First-principles data

With rev-vdW-DF2, we obtain for CaSnO2 (Pmmn) a volume of the unit cell (Z = 2) of 148.2 Å³. With PET-OMat-S (machine-learned potential), we obtain for hexagonal AlZnNb4C2 (P-6m2, no. 187) a unit cell volume (8 atoms) of 118.7 Å³. Calculations on Mg2Zn2SeTe3 (Cm) with DFT (r2SCAN) yield a unit-cell volume of 469.6 Å³ and a number of formula units Z of 2. With DFT-PBE, we obtain for trigonal Zn5CdO6 (P3m1, no. 156) a cell volume V of 157.3 Å³ and a number of formula units Z of 1. Calculations on tetragonal NaInO (P4/mmm, no. 123) with DFT-PBEsol yield a unit cell volume of 49.84 Å³ and a number of atoms in the cell of 3. Calculations on tetragonal TiZrSr2O6 (P4/mcc, no. 124) with PET-OMAD-S (machine-learned potential) yield a unit-cell volume (20 atoms) of 254.6 Å³. With r2SCAN+U, we obtain for rhombohedral UErCa2O6 (R3, no. 146) a unit cell volume (hexagonal axes, 30 atoms) of 435.0 Å³ and a volume per atom of 14.50 Å³. With r2SCAN+rVV10, we obtain for tetragonal Al5AgTi4 (P4/mmm, no. 123) a unit-cell volume (Z = 1) of 159.9 Å³. Calculations on cubic Rh2FeS4 (Fd-3m, no. 227) with DFT (r2SCAN) yield a cell volume V of 963.2 Å³, a number of formula units Z of 8 and a volume per atom of 17.20 Å³. With PET-OMat-S (machine-learned potential), we obtain for tetragonal Co4Ru (I4/m, no. 87) a cell volume V of 113.7 Å³ and a number of atoms in the cell of 10. With DFT (r2SCAN), we obtain for Cs2RbGaOS2 (P21/c) a unit cell volume of 880.0 Å³ and a number of atoms in the cell of 28. Calculations on Pb4V2O4(Se2O5)(SeO3)4 (Fdd2) with RPBE (remark: it relaxed far from the starting structure) yield a cell volume V (264 atoms) of 5380 Å³. Calculations on Ga2Al4PNAs4 (Cm) with DFT (r2SCAN) yield a unit cell volume (Z = 2) of 479.0 Å³ and a volume per atom of 19.96 Å³. With SevenNet-l3i5 (machine-learned potential), we obtain for tetragonal PbGe3 (P-4m2, no. 115) a conventional cell volume (Z = 1) of 113.3 Å³. Calculations on PdCuSb4 (P4/mmm) with SevenNet-l3i5 (machine-learned potential) yield a unit cell volume (Z = 1) of 144.6 Å³. Calculations on tetragonal RuO2 (ruthenium oxide) (I4_1/amd, no. 141) with DFT-PBEsol yield a volume of the conventional unit cell (12 atoms) of 141.4 Å³. With DFT (LDA), we obtain for cubic perovskite lead metastannate (Pm-3m, no. 221) a volume of the unit cell of 65.84 Å³ and a number of formula units Z of 1. Calculations on orthorhombic AlGaZn2 (Pmma, no. 51) with DFT-PBEsol yield a cell volume (8 atoms) of 123.1 Å³ and a volume per atom of 15.39 Å³. With DFT (LDA), we obtain for orthorhombic Ag2CdMgCs2S4 (C222, no. 21) a unit cell volume of 506.7 Å³ and a number of atoms in the cell of 20. With r2SCANh, we obtain for triclinic W2Sb4O13 (P1, no. 1) a unit cell volume (Z = 1) of 254.4 Å³. Calculations on PbCd2S3 (Pmn21) with r2SCAN+rVV10 yield a unit cell volume of 314.8 Å³ and a number of atoms in the cell of 12. Calculations on MgAgSb (I-4c2) with DFT (r2SCAN) yield a unit-cell volume (48 atoms) of 1076 Å³. Calculations on monoclinic SnLi2GeSe2S2 (Cm, no. 8) with DFT-PBEsol yield a unit cell volume of 349.5 Å³, a number of atoms in the cell of 16 and a volume per atom of 21.84 Å³. With DFT (r2SCAN), we obtain for tetragonal Hg3AgCsO4 (P-42_1m, no. 113) a conventional cell volume of 386.5 Å³ and a number of formula units Z of 2. With hybrid DFT (HSE06), we obtain for KZnAs (P63/mmc) a conventional cell volume (6 atoms) of 161.2 Å³. With DFT (r2SCAN), we obtain for Mo5Si2 (I41/amd) a unit cell volume of 2020 Å³, a number of formula units Z of 20 and a volume per atom of 14.43 Å³. Calculations on monoclinic SnGeSi2O8 (C2/m, no. 12) with DFT-PBEsol yield a unit-cell volume of 222.3 Å³ and a number of formula units Z of 2. With DFT-PBE, we obtain for Pb (Fm-3m) a unit cell volume of 127.2 Å³, a number of atoms in the cell of 4 and a volume per atom of 31.79 Å³. With r2SCAN+rVV10, we obtain for orthorhombic SnMn3Rb2As4 (C222, no. 21) a cell volume (Z = 2) of 513.8 Å³ and a volume per atom of 25.69 Å³. With PET-OMat-S (machine-learned potential), we obtain for rhombohedral Zn4Cd3Se7 (R3, no. 146) a conventional cell volume (hexagonal axes, 42 atoms) of 1098 Å³. Calculations on trigonal Ni3IrCo5 (P31m, no. 157) with DFT-PBEsol yield a volume of the conventional unit cell (9 atoms) of 97.85 Å³. With r2SCANh, we obtain for tetragonal Bi2Lu2O5Br2 (P-4m2, no. 115) a unit-cell volume of 204.3 Å³ and a number of atoms in the cell of 11.